First-principles data

HSE06+SOC predicts that AgScSnS4 (Imma) has a ratio of a-axis electrical conductivity to relaxation time at 600 K without doping of 0.00071 ×10¹⁸ per Ω m s, a ratio of a-axis electrical conductivity to relaxation time at 900 K without doping of 0.026 ×10¹⁸ per Ω m s, an intrinsic electrical conductivity in the b direction divided by the relaxation time at 600 K of 0.00082 ×10¹⁸ per Ω m s, an intrinsic electrical conductivity in the b direction divided by the relaxation time at 900 K of 0.028 ×10¹⁸ per Ω m s, a σ_cc/τ at zero doping and T = 600 K of 0.00070 ×10¹⁸ per Ω m s and a σ_cc/τ at zero doping and T = 900 K of 0.025 ×10¹⁸ per Ω m s.
DFT (r2SCAN) predicts that rhombohedral CeThO4(0001) surface (R-3m) has an E_surf of 0.89 J m-2.
DFT (PBEsol) gives cubic CoNi6Zn (Fm-3m) a mass density of 9.32 g/cm3 and a Fermi-level density of states of 1.11 per eV per atom.
DFT (r2SCAN) gives a (110) slab of Mn2CoZn (ca. 8 Å thick, outermost zinc exchanged for magnesium) a net magnetization of 2.13 μB/atom.
DFT (r2SCAN) gives Ce8TaS17 (C2/m) a heat of formation of -2.04 eV per atom.
MACE-MPA-0 (machine-learned potential) predicts that AcLuSe3 (Cmcm) has a heat of formation of -1.98 eV per atom.
r²SCAN+rVV10 predicts that cubic lithium chloride (100) deposited on orthorhombic magnesium silicon nitride (010) has a work per unit area to separate the interface into two free surfaces of 1.19 J m-2, a d_min (film–substrate) of 1.96 Å and a potential step due to the interface dipole of -0.147 eV.
RPBE predicts that zircon-type scandium orthophosphate (I4_1/amd) (remark: without LO-TO splitting) has a highest-frequency Γ mode without LO–TO splitting of 1013 cm^-1.
DFT (r2SCAN) predicts that SrAu3Si (P4/nmm) has an elastic stiffness C11 of 102 GPa, an elastic stiffness C12 of 72.0 GPa, an elastic stiffness C13 of 83.1 GPa, an elastic stiffness C33 of 132 GPa, an elastic stiffness C44 of 33.8 GPa and an elastic stiffness C66 of 47.5 GPa.
PBEsol+DMFT predicts that tetragonal PtNi5Ga2 (I4/mmm) has a largest lasting magnetic moment of any d shell in the paramagnetic regime of 0.209 μ_B and a maximum instantaneous local moment of a d shell of 1.019 μ_B.
DFT (r2SCAN) gives monoclinic GdMo2SbO9 (C2/c) a hole effective mass along [10−1] of 7.1 m₀ and a hole effective mass m_h* at 11° to the [101] axis of 18 m₀.
DFT (r2SCAN) gives rhombohedral Cu2Cr3HfSe8 (R-3m) (at a temperature of 300 K) a heat-carrier mean free path (median) of 130 nm, a median v_g (heat carriers) of 2.1 km/s and a median lifetime of heat-carrying phonons of 49 ps.
HSE06+SOC gives kesterite Cu2ZnSnSe4 (I-4) a largest eigenvalue of the hole effective mass tensor of 0.68 m₀, a density-of-states mass m_d* for holes of 0.80 m₀ and a valence band effective density of states N_v at 300 K of 1.8e+19 cm^-3.
DFT (r2SCAN) gives La2Ag3AuAl4 (P-4m2) (remark: metallic, and in good metals electrons carry most of the heat) a ratio of bulk to shear moduli (K/G) of 2.40, a v_l of 4.36 km/s, a v_t of 2.25 km/s, an average sound speed v_avg of 2.52 km/s, a characteristic Debye temperature Θ of 271 K and a glass limit of κ_lat of 0.64 W/m-K.
DFT (r2SCAN) predicts that ScMo2AlC2 MAX phase has a Bader partial charge averaged over Sc sites of 1.67 e, a Bader partial charge averaged over Mo sites of 0.52 e, a Bader partial charge averaged over Al sites of 0.49 e and a Bader partial charge averaged over C sites of -1.60 e.
DFT (r2SCAN) predicts that orthorhombic Sc3RuSi3 (Pnma) has an imaginary dielectric function ε_2 (interband only) at 0.5 eV of 54, an imaginary dielectric function ε_2 (interband only) at 0.75 eV of 41, an imaginary dielectric function ε_2 (interband only) at 1 eV of 28, an imaginary dielectric function ε_2 (interband only) at 1.25 eV of 25, an imaginary dielectric function ε_2 (interband only) at 1.5 eV of 19 and an imaginary dielectric function ε_2 (interband only) at 2 eV of 18.
DFT (r2SCAN) gives orthorhombic SrScPt2Ga4 (Amm2) a calculated band gap including spin-orbit coupling of 0.00 eV.
DFT (r2SCAN) predicts that hexagonal Zr3RhPdAuZn3 (P-6) has a bulk modulus K of 141 GPa.
AMSET without the carriers' screening of phonons (r²SCAN's bands fitted to HSE06's, with spin-orbit coupling) gives monoclinic Sr2Mg2Sb3 (C2/m) an n-type carrier mobility at 300 K computed with AMSET of 51 cm² V⁻¹ s⁻¹, an n-type PF_max at 300 K calculated with AMSET of 6.3 μW/(cm K²), an AMSET thermopower at n = 10¹⁹ cm⁻³ and T = 300 K of -272 uV/K, a peak n-type ZT at 300 K with an assumed lattice thermal conductivity of 0.17, an AMSET-calculated n-type mobility at 300 K along the axis with the second-highest mobility of 66 cm² V⁻¹ s⁻¹ and a Fröhlich scattering rate for electrons in the pristine material at 300 K of 68.9 per ps.
DFT (r2SCAN) predicts that triclinic Zn3GeO5 (P-1) has a heat of formation of -1.68 eV per atom.
DFT (r2SCAN) predicts that rhombohedral ordered AlP0.8Sb0.2 (R3m) has a softest optical mode frequency at q = 0 (negative if unstable) of 53.68 cm^-1, an average κ_L at 300 K of 36.77 W/m-K, a κ_L perpendicular to c at 300 K of 48.63 W/m-K and an average κ_L at 300 K (isotopically pure) of 37.08 W/m-K.
hybrid DFT (HSE06) predicts that tetragonal K5CoPoO2 (P4/mmm) has a calculated min. direct gap of 2.17 eV and a calculated band gap including spin-orbit coupling of 2.14 eV.
hybrid DFT (HSE06) predicts that Te impurity at the As site of the NiAl(001)/GaAs(001) heterointerface (1.56×10¹⁴ atoms/cm²) (remark: a lone dopant may differ; an idealized interface; the same calculation in r2SCAN failed its lab check on Si and Ge) has a ΔE (substituting for As in bulk GaAs, relative to the main interface site) of 1.25 eV, a ΔE vs. main interface site (As site, 3rd atomic layer of GaAs) of 0.40 eV and a total energy with the impurity replacing As in the first atomic layer of GaAs minus that with it at the main interface site of 0.00 eV.
DFT (r2SCAN) predicts that tetragonal Co14Al (P4_2/mnm) has a saturation magnetisation μ_0M_s of 1.77 T and a spin polarization P at the Fermi energy of -68 %.
DFT (r2SCAN) gives Gd2Tl (P63/mmc) an average QTAIM atomic volume of Gd of 23.4 Å^3 and an average QTAIM atomic volume of Tl of 40.3 Å^3.
DFT (PBEsol) gives orthorhombic ordered Cd0.5Hg0.5S0.25Se0.25Te0.5 (Cmm2) a softest optical mode frequency at q = 0 (negative if unstable) of 18.39 cm^-1.
DFT (r2SCAN) predicts that GdNi2Al (Pmma) (remark: the magnetic order is undecided) has a net magnetization of 0.00 μB/atom.
DFT (r2SCAN) gives cubic LaO2 (Fm-3m) a mass density of 6.019 g/cm3, a mean distance to the closest neighbouring atom of 2.483 Å, a unit-cell parameter a of 5.735 Å and a min. NN distance for La of 2.483 Å.
DFT (r2SCAN) predicts that monoclinic Ra2Yb(BO3)2 (C2/m) has an imaginary dielectric function ε_2 (interband only) at 0.5 eV of 0.35, an imaginary dielectric function ε_2 (interband only) at 0.75 eV of 0.40, an imaginary dielectric function ε_2 (interband only) at 1 eV of 0.74, an imaginary dielectric function ε_2 (interband only) at 1.25 eV of 1.1, an imaginary dielectric function ε_2 (interband only) at 1.5 eV of 1.6 and an imaginary dielectric function ε_2 (interband only) at 2 eV of 1.3.
r²SCAN+SOC predicts that Ta8Fe (I4/mmm) has a μ_orb of Fe (spins ∥ c) of 0.063 μ_B and a μ_orb of Fe (spins ∥ [110]) of 0.072 μ_B.
DFT (r2SCAN) predicts that tetragonal Ag9Zn2Ga (P4/mmm) has an electron occupation of the 4p subshell per gallium atom of 2.6 and a centroid of the occupied Ga 4p PDOS (E_F = 0) of -3.32 eV.
DFT (r2SCAN) predicts that Y2GaAl2 (C2/m) has an electron occupation of the 4d subshell per yttrium atom of 2.1, a centroid of the occupied Y 4d PDOS (E_F = 0) of -1.78 eV, an electron occupation of the 4s subshell per gallium atom of 1.0, a centroid of the occupied Ga 4s PDOS (E_F = 0) of -7.08 eV, an electron occupation of the 4p subshell per gallium atom of 2.4 and a centroid of the occupied Ga 4p PDOS (E_F = 0) of -2.95 eV.